Simulation summary

We ran r2SCAN meta-GGA on Mo2TaY5O16 (space group P2/c) (temperature: 300) and found that its lattice thermal conductivity in its best direction at 300 K by the Boltzmann equation in r2SCAN is 2.92 W/(m K), its mean lattice thermal conductivity with one isotope of each element at 300 K by the Boltzmann equation in r2SCAN is 2.21 W/(m K), its share of the heat-carrying phonons' scattering that is by four-phonon collisions at 300 K by the Boltzmann equation in r2SCAN is 7.0 %, its free path beyond which half of the heat is carried at 300 K by the Boltzmann equation in r2SCAN is 12.5 nm, its lattice thermal conductivity along a at 300 K by the Boltzmann equation in r2SCAN is 2.21 W/(m K) and its lattice thermal conductivity along b at 300 K by the Boltzmann equation in r2SCAN is 1.72 W/(m K).
We ran r2SCAN meta-GGA on PaBO4 (space group I4_1/amd) (temperature: 300) and found that its lattice thermal conductivity in its best direction at 300 K by the Boltzmann equation in r2SCAN is 15.03 W/(m K), its mean lattice thermal conductivity with one isotope of each element at 300 K by the Boltzmann equation in r2SCAN is 12.51 W/(m K), its share of the heat-carrying phonons' scattering that is by four-phonon collisions at 300 K by the Boltzmann equation in r2SCAN is 3.8 %, its free path beyond which half of the heat is carried at 300 K by the Boltzmann equation in r2SCAN is 42.8 nm, its lattice thermal conductivity along a at 300 K by the Boltzmann equation in r2SCAN is 11.19 W/(m K) and its lattice thermal conductivity along b at 300 K by the Boltzmann equation in r2SCAN is 11.19 W/(m K).
We ran r2SCAN meta-GGA on AlZnHgCuSe4 (space group I-4) (temperature: 300) and found that its lattice thermal conductivity in its best direction at 300 K by the Boltzmann equation in r2SCAN is 2.38 W/(m K), its mean lattice thermal conductivity with one isotope of each element at 300 K by the Boltzmann equation in r2SCAN is 2.21 W/(m K), its share of the heat-carrying phonons' scattering that is by four-phonon collisions in r2SCAN at 300 K is 21 %, its free path beyond which half of the heat is carried at 300 K by the Boltzmann equation in r2SCAN is 125.0 nm, its lattice thermal conductivity along a at 300 K by the Boltzmann equation in r2SCAN is 2.38 W/(m K) and its lattice thermal conductivity along b at 300 K by the Boltzmann equation in r2SCAN is 2.38 W/(m K).
We ran r2SCAN meta-GGA on ordered PtSe0.5S0.5 (space group P-4m2) and found that its lattice thermal conductivity in its best direction at 300 K by the Boltzmann equation in r2SCAN is 51.55 W/(m K).
We ran r2SCAN+rVV10 on HgTe5 (space group P3221) (temperature: 300) and found that its lattice thermal conductivity in its best direction at 300 K by the Boltzmann equation in r2SCAN is 0.66 W/(m K), its mean lattice thermal conductivity with one isotope of each element at 300 K by the Boltzmann equation in r2SCAN is 0.54 W/(m K), its share of the heat-carrying phonons' scattering that is by four-phonon collisions at 300 K by the Boltzmann equation in r2SCAN is 15.9 %, its free path beyond which half of the heat is carried at 300 K by the Boltzmann equation in r2SCAN is 22.4 nm, its lattice thermal conductivity along a at 300 K by the Boltzmann equation in r2SCAN is 0.47 W/(m K) and its lattice thermal conductivity along b at 300 K by the Boltzmann equation in r2SCAN is 0.47 W/(m K).
We ran r2SCAN meta-GGA on CsAs3O8 (space group P-3) and found that its lattice thermal conductivity in its best direction at 300 K by the Boltzmann equation in r2SCAN is 3.16 W/(m K).
We ran r2SCAN meta-GGA on TiTaOs4AlSi (space group P4/mmm) (temperature: 300) (remark: without scattering by electrons) and found that its lattice thermal conductivity in its best direction at 300 K by the Boltzmann equation in r2SCAN is 19.07 W/(m K), its mean lattice thermal conductivity with one isotope of each element at 300 K by the Boltzmann equation in r2SCAN is 19.16 W/(m K), its lattice thermal conductivity along a at 300 K by the Boltzmann equation in r2SCAN is 19.07 W/(m K), its lattice thermal conductivity along b at 300 K by the Boltzmann equation in r2SCAN is 19.07 W/(m K) and its lattice thermal conductivity along c at 300 K by the Boltzmann equation in r2SCAN is 17.74 W/(m K).
We ran r2SCAN meta-GGA on orthorhombic barium silicide and found that its lattice thermal conductivity in its best direction at 300 K by the Boltzmann equation in r2SCAN is 1.59 W/(m K) and its rise in the lattice thermal conductivity in r2SCAN at 300 K with one isotope of each element is 0.34 %.
We ran r2SCAN meta-GGA on AgK2P (space group Cmcm) and found that its lattice thermal conductivity in its best direction at 300 K by the Boltzmann equation in r2SCAN is 2.05 W/(m K).
When LSO (lutetium monosilicate) is calculated with r2SCAN meta-GGA, the lattice thermal conductivity in its best direction at 300 K by the Boltzmann equation in r2SCAN is 3.66 W/(m K).
We ran r2SCAN meta-GGA on Cu2SiSeS2 (space group Imm2) and found that its lattice thermal conductivity in its best direction at 300 K by the Boltzmann equation in r2SCAN is 6.16 W/(m K).
We ran r2SCAN meta-GGA on K2B2S5 (space group Pbcn) (temperature: 300) and found that its lattice thermal conductivity in its best direction at 300 K by the Boltzmann equation in r2SCAN is 0.50 W/(m K), its mean lattice thermal conductivity with one isotope of each element at 300 K by the Boltzmann equation in r2SCAN is 0.48 W/(m K), its share of the heat-carrying phonons' scattering that is by four-phonon collisions at 300 K by the Boltzmann equation in r2SCAN is 22.7 %, its free path beyond which half of the heat is carried at 300 K by the Boltzmann equation in r2SCAN is 6.6 nm, its lattice thermal conductivity along a at 300 K by the Boltzmann equation in r2SCAN is 0.46 W/(m K) and its lattice thermal conductivity along b at 300 K by the Boltzmann equation in r2SCAN is 0.50 W/(m K).